{"compound": "Cu3Au-type TiIr3", "method": "DFT-HSE06", "calculated band gap [eV]": 0.00}
{"compound": "CaFe2(SeO3)4", "space_group": "P1", "method": "r2SCAN+U", "largest on-site spin moment (sphere-integrated) [Bohr magnetons]": 4.00}
{"compound": "C10H13ClN4O", "space_group": "Cc", "method": "DFT-HSE06", "calculated band gap [eV]": 4.02}
{"compound": "K3Nd(C2O4)3·3H2O", "space_group": "P-1", "method": "DFT-HSE06", "remark": "4f levels left out", "calculated Eg^dir [eV]": 4.96}
{"compound": "BaYAgO3", "space_group": "P21/m", "system": "at 300 K", "method": "DFT-r2SCAN", "50% thermal conductivity accumulation frequency [1/cm]": 38, "90% thermal conductivity accumulation frequency [1/cm]": 169}
{"compound": "germanium(IV) selenide", "space_group": "P3121", "method": "DFT-r2SCAN", "remark": "doubtful: the cell is unstable against strain in DFT", "shear modulus (VRH average) [GPa]": 12.20, "aggregate Young's modulus Y (VRH) [GPa]": 31.58, "elastic stiffness constant C11 [GPa]": 37.86, "elastic stiffness constant C12 [GPa]": 19.57, "elastic stiffness constant C13 [GPa]": 9.98, "elastic stiffness constant C33 [GPa]": 83.20, "experiment": "GeSe2 (amorphous): shear modulus 11 GPa, Young's modulus 27.5 GPa"}
{"compound": "ScPuI4", "space_group": "P2/m", "method": "r2SCAN+rVV10", "⟨q_Bader⟩(Sc) [e]": 1.50, "⟨q_Bader⟩(Pu) [e]": 1.39, "⟨q_Bader⟩(I) [e]": -0.72}
{"compound": "Sr5Ca2", "space_group": "C2/c", "method": "DFT-r2SCAN", "bulk elastic modulus [GPa]": 13}
{"compound": "Ti2Ir5ZnB2", "space_group": "P4/mbm", "method": "DFT-r2SCAN", "net spin moment [μB/atom]": 0.00}
{"compound": "ScHf2Ru3", "space_group": "P-3m1", "method": "DFT-r2SCAN", "per-atom electron population of the occupied Sc(3d) states": 1.8, "occupied Sc 3d band centre relative to EF [eV]": -2.06, "per-atom electron population of the occupied Hf(5d) states": 2.9, "occupied Hf 5d band centre relative to EF [eV]": -2.50, "per-atom electron population of the occupied Ru(4d) states": 7.4, "occupied Ru 4d band centre relative to EF [eV]": -2.19}
{"compound": "CaNiF4", "space_group": "I4/mcm", "method": "DFT-HSE06", "highest Ni on-site moment magnitude within atom-centered spheres [Bohr magnetons]": 1.74}
{"compound": "La2NiRh3", "space_group": "R-3m", "method": "DFT-r2SCAN", "CIELAB lightness L*": 79, "a* (CIELAB colour)": 5, "CIELAB b*": 3, "colour coordinate C* (CIELAB)": 6}
{"compound": "EuAgP", "space_group": "P63/mmc", "method": "DFT-r2SCAN", "NN Ag–P separation [angstrom]": 2.53, "NN Eu–Ag separation [angstrom]": 3.22}
{"compound": "La7GdO12", "space_group": "I212121", "method": "DFT-r2SCAN", "energy above hull (E_hull) [meV per atom]": 8, "cohesive energy [eV atom⁻¹]": 6.96, "calculated density [g/cm³]": 6.08}
{"compound": "Sr6SbAs2I3", "space_group": "C2/m", "method": "r2SCAN+rVV10", "per-atom electron population of the occupied As(4p) states": 5.0, "DOS-weighted average of E − E_VBM over occupied As 4p states [eV]": -0.72, "per-atom electron population of the occupied I(5p) states": 5.7, "DOS-weighted average of E − E_VBM over occupied I 5p states [eV]": -3.85}
{"compound": "Bi2CuVO7", "space_group": "P-1", "method": "DFT-r2SCAN", "bulk elastic modulus [GPa]": 76}
{"compound": "γ-manganese(IV) oxide", "space_group": "C2/m", "method": "r2SCAN+U", "frequency of the highest phonon mode [1/cm]": 810, "phonon band centre [1/cm]": 447, "Debye temperature ΘD based on the mean phonon frequency ⟨ω⟩ [K]": 858, "largest phonon band gap [1/cm]": 25, "zero-point energy (ZPE) [meV per atom]": 83.2, "constant-volume specific heat capacity at 298 K [J g⁻¹ K⁻¹]": 0.586}
{"compound": "AsPS3", "space_group": "Ima2", "method": "r2SCAN+rVV10 and r2SCAN", "Fröhlich α (electrons)": 1.39, "electron polaron binding energy [meV]": 31, "e⁻ polaron eff. mass [mₑ]": 1.3, "hole Fröhlich parameter αh": 1.26, "stabilisation energy of the hole polaron [meV]": 29, "effective mass of the hole polaron [mₑ]": 1.1}
{"compound": "FrAuPaTe3", "space_group": "Cmcm", "method": "r2SCAN+rVV10", "electron density-of-states effective mass [mₑ]": 11, "effective density of states in the conduction band at room temperature [cm^-3]": 9.5e+20, "separation between the lowest conduction band and the next one of the same spin [eV]": 0.00, "density-of-states mass md* for holes [mₑ]": 23, "Nv at room temperature [cm^-3]": 2.7e+21, "VB1–VB2 splitting in the spin channel of the VBM [eV]": 0.00}
{"compound": "NaMo3Se3", "space_group": "P63/m", "method": "DFT-r2SCAN", "elastic stiffness C11 [GPa]": 40.8, "elastic stiffness C12 [GPa]": 21.9, "elastic stiffness C13 [GPa]": 15.7, "elastic stiffness C33 [GPa]": 267, "elastic stiffness C44 [GPa]": 13.9}
{"compound": "Ta2NbAu2", "space_group": "I4/mmm", "method": "DFT-r2SCAN", "interband imaginary permittivity ε″ at 0.5 eV": 46, "interband imaginary permittivity ε″ at 0.75 eV": 32, "interband imaginary permittivity ε″ at 1 eV": 29, "interband imaginary permittivity ε″ at 1.25 eV": 24, "interband imaginary permittivity ε″ at 1.5 eV": 23, "interband imaginary permittivity ε″ at 2 eV": 22}
{"compound": "La6RhIr2", "space_group": "C2/c", "method": "DFT-r2SCAN", "⟨q_Bader⟩(La) [e]": 0.99, "⟨q_Bader⟩(Rh) [e]": -1.81, "⟨q_Bader⟩(Ir) [e]": -2.07}
{"compound": "SrAg5", "space_group": "F-43m", "method": "DFT-r2SCAN", "min. optical phonon freq. at Γ (imag. as negative) [1/cm]": 48.68}
{"compound": "paramontroseite VO2", "space_group": "Pnma", "system": "La substituting for V, 1 in 8", "method": "DFT-PBEsol", "average DOS within approximately ±0.4 eV of the Fermi level [states/eV per atom]": 0.347, "degree of spin polarisation around EF [%]": 67.84, "total spin magnetic moment of the cell [Bohr magnetons]": 6, "largest atomic spin magnetic moment [Bohr magnetons]": 1.317}
{"compound": "ScAlO3 perovskite", "space_group": "Pnma", "system": "Si on Al's site, in the growth that favours it most", "method": "r2SCAN with HSE06 band edges", "remark": "further charges may be stable", "formation energy (EF = Eg/2) [eV]": 0.11}
{"compound": "lithium bitartrate", "space_group": "P21", "method": "r2SCAN+rVV10", "elastic stiffness C11 [GPa]": 39.0, "elastic stiffness C12 [GPa]": 19.3, "elastic stiffness C13 [GPa]": 23.6, "elastic stiffness C22 [GPa]": 33.6, "elastic stiffness C23 [GPa]": 14.7, "elastic stiffness C33 [GPa]": 76.7}
{"compound": "CsAgTe", "space_group": "P4/nmm", "method": "DFT-HSE06", "formation energy [eV atom⁻¹]": -0.74}
{"compound": "CuFeGa4O8", "space_group": "P-1", "method": "r2SCAN+U", "calculated density [g/cm³]": 5.95, "formation energy ΔEcp relative to the most competing phases [meV per atom]": 67}
{"compound": "YPt2GeSi", "space_group": "P4/nmm", "method": "DFT-r2SCAN", "formation energy [eV atom⁻¹]": -1.06}
{"compound": "indium orthovanadate", "space_group": "I41/a", "method": "PBEsol+U", "calculated band gap [eV]": 1.84}
{"compound": "AgCd2InS4", "space_group": "I-42m", "system": "vacant indium site (Va_In)", "method": "r2SCAN+rVV10 with HSE06 band edges", "remark": "further charges may be stable", "unpaired electron number in the q = +3 state": 0.00, "unpaired electron number in the q = +2 state": 1, "unpaired electron number in the q = +1 state": 0.00, "unpaired electron number in the q = 0 state": 1, "unpaired electron number in the q = -1 state": 0.00, "unpaired electron number in the q = -2 state": 1}
{"compound": "AgScSnS4", "space_group": "Imma", "method": "DFT-r2SCAN", "shear modulus G [GPa]": 24.4, "Young's modulus E [GPa]": 65.7, "Poisson's coefficient ν": 0.35, "calculated density [g/cm³]": 4.26, "hydrostatic bulk modulus [GPa]": 71.3, "A^U": 0.91}